- Mn3O4 (I41/amd): PBE (remark: the highest of several in any direction) wavenumber of the LO mode at the zone centre 614 cm-1
- ordered Mg0.8Zn0.2O (#139): rigid-ion Morse (force field) elastic modulus C44 108.4 GPa, Hill-averaged Poisson ratio 0.251, polycrystalline longitudinal sound velocity 8.510 km s⁻¹, aggregate shear-wave velocity VS 4.910 km s⁻¹, θD^el 768.1 K
- AlZr4N2S (#187): r²SCAN N(EF) 0.34 per eV per atom
- La2IrAgZn4 (#38): r²SCAN mean Bader charge on lanthanum atoms 1.41 e, mean Bader charge on iridium atoms -1.45 e, mean Bader charge on silver atoms -0.79 e, mean Bader charge on zinc atoms -0.14 e
- BaSnF6 (#166): r2SCAN shifted to the HSE06 gap index of refraction at 589 nm for light polarized perpendicular to the c-axis 1.50, refractive index along the c axis at 589 nm 1.52
- Fe2SiO4 olivine: LDA (remark: in its own antiferromagnetic order) magnetic moment 0.00 μB per atom
- amorphous Sn69Zn25Ga6 oxide: r2SCAN+rVV10 (remark: a learned potential made the glass; this method failed its lab check; its conductivities tend to be low) thermal conductivity (Allen-Feldman, 300 K) 0.827 W m⁻¹ K⁻¹, heat diffusivity at room temperature 0.323 mm²/s
- ScAgAl2 (#123): r²SCAN Vzz(Al) 1.88 ×10²¹ V/m², asymmetry parameter of the electric field gradient at Al 0.43, magnitude of CQ(Al) 6.66 MHz, max. NQR freq. (Al) 1.93 MHz
- Sn3Pb3C4Ge2 (P3m1), at 1 GPa: CHGNet 0.3.0 (machine-learned potential) mean atomic volume 21.0 A^3/atom
- CuWO3F2 (#11): r²SCAN Vzz(Cu) -15.0 ×10²¹ V/m², asymmetry parameter of the electric field gradient at Cu 0.12, magnitude of CQ(Cu) 80.0 MHz, max. NQR freq. (Cu) 40.1 MHz, Vzz(W) -16.2 ×10²¹ V/m², asymmetry parameter of the electric field gradient at W 0.76
- RbMnO2 (#2): r2SCAN+U energy offset ΔE to the next same-spin valence band 0.00 eV
- Rb3CrF7 (P4/mbm): r2SCAN+U n-type DOS effective mass 16 mₑ, NC (300 K) 1.5e+21 cm^-3, gap to the next-higher conduction band in the same spin channel 1.43 eV, mh 6.0 mₑ, mh* (DOS) 27 mₑ, NV (300 K) 3.5e+21 cm^-3
- LiCaPuO5 (#15): r²SCAN formation energy from the elements -2.65 eV atom⁻¹
- CaZrN2 (R-3m): PBEsol (remark: without LO-TO splitting) highest phonon wavenumber at q = 0 (without LO–TO splitting) 603 cm-1
- Pr2Ta2O7Cl2 (#12), at a temperature of 600 K: r²SCAN intragrain lattice thermal conductivity along a for a grain size of 100 nm 1.9 W m⁻¹ K⁻¹, intragranular κ_lat along the b axis (grain size 100 nm) 4.9 W m⁻¹ K⁻¹, grain-interior phonon thermal conductivity parallel to c at 100 nm grain size 1.9 W m⁻¹ K⁻¹
- La4RuCl5 (C2/m): r2SCAN+rVV10 N(EF) 0.21 per eV per atom
- cation-ordered rock-salt Li3NbO4, substitutional N on the O site (N(O)), 8c lattice site at (0.11, 0.11, 0.11) in reduced coordinates: r2SCAN with HSE06 band edges (remark: further charges may be stable) number of unpaired spins in charge state +3 0.00, number of unpaired spins in charge state +2 1, number of unpaired spins in charge state 0 1, number of unpaired spins in charge state -1 0.00
- Ga2Te5 (#12), at a temperature of 600 K: r2SCAN+rVV10 wavenumber below which modes carry 50% of the heat in a polycrystal with 100 nm grains 38 cm-1, wavenumber below which modes carry 90% of the heat in a polycrystal with 100 nm grains 91 cm-1
- Ca3Cu2Al7(0001) slab (#166), terminated by a half-occupied layer of Al over Ca: r²SCAN direction-averaged surface stress (tensile positive) 1.7 N/m
- AgAlSe2 (#84): r2SCAN+rVV10 E_hull 97 meV/atom, cohesive energy per atom 3.69 eV atom⁻¹, ρ 4.31 g/cm^3 [experiment: AgAlSe2 (chalcopyrite, I-42d): density 5.07 g/cm³ (X-ray)]
- Cs4Fe2S5 (P-1): r2SCAN+rVV10 Cs 5p electron count per atom (filled states) 6.0, occupied Cs 5p band centre relative to the VBM -8.28 eV, Fe 3d electron count per atom (filled states) 6.2, occupied Fe 3d band centre relative to the VBM -3.67 eV, S 3p electron count per atom (filled states) 5.1, occupied S 3p band centre relative to the VBM -2.00 eV
- Mo6Ni7 (R-3m), +1% uniaxial strain along [1-100]: r²SCAN mean atomic volume 12.7 A^3/atom
- Ag2HgGeTeSe3 (#8): r2SCAN+rVV10 silver 4d density of states at the Fermi energy per eV per silver atom 0.004, mercury 5d density of states at the Fermi energy per eV per mercury atom 0.00, germanium 4s density of states at the Fermi energy per eV per germanium atom 0.00, germanium 4p density of states at the Fermi energy per eV per germanium atom 0.00, tellurium 5s density of states at the Fermi energy per eV per tellurium atom 0.00, tellurium 5p density of states at the Fermi energy per eV per tellurium atom 0.016
- C6H10CoN2O8 (C2/c): r2SCAN+U+rVV10 electron band mass 3.20 mₑ
- FrRuS2 (Immm): r2SCAN+rVV10 shifted to the HSE06 gap calculated onset–gap separation (E_onset − E_gap) 0.21 eV, direct absorption edge (α = 10 μm⁻¹) 1.27 eV, ideal PCE at 0.5 μm absorber thickness (direct transitions only) 25.3 %
- SnHPO3 (#9): r2SCAN+rVV10 calculated SOC-corrected minimum direct gap 4.01 eV
- Cu5Zn2Al2 (#12): r²SCAN interband ε2 at 3 eV 12, interband ε2 at 5 eV 6.7
- ScZrGe2 (#38): r²SCAN elastic tensor component C11 209 GPa, elastic tensor component C12 95.9 GPa, elastic tensor component C13 29.8 GPa, elastic tensor component C22 195 GPa, elastic tensor component C23 52.1 GPa, elastic tensor component C33 260 GPa
- Mg4Ag2ZnGa2 (#2): r²SCAN elastic tensor component C11 92.1 GPa, elastic tensor component C12 48.9 GPa, elastic tensor component C13 46.2 GPa, elastic tensor component C22 105 GPa, elastic tensor component C23 38.3 GPa, elastic tensor component C33 88.0 GPa
- Y3Ru (#62): r²SCAN σ_abs/V for a small spherical nanoparticle in water at λ = 400–700 nm 14 μm²/μm³, σ_abs/V for a small spherical nanoparticle in water at λ = 700–1350 nm 5.7 μm²/μm³
- C2H8AgClN2O4 (#14): r2SCAN+rVV10 N 2p electron count per atom (filled states) 4.1, occupied N 2p band centre relative to the VBM -5.83 eV, H 1s electron count per atom (filled states) 0.6, occupied H 1s band centre relative to the VBM -6.28 eV, Cl 3p electron count per atom (filled states) 1.4, occupied Cl 3p band centre relative to the VBM -8.86 eV
- BaSe2S (#113), conduction-band electrons: r2SCAN + spin-orbit coupling maximum power factor divided by relaxation time at room temperature 6.4 ×10¹⁰ W/(m K² s), maximum power factor divided by relaxation time at 600 K 21 ×10¹⁰ W/(m K² s), maximum power factor divided by relaxation time at 900 K 38 ×10¹⁰ W/(m K² s)